DFT results

Calculations on MgCo4P12O36 [P1] with r2SCAN+U yield a total magnetic moment per atom of 0.26 μB/atom.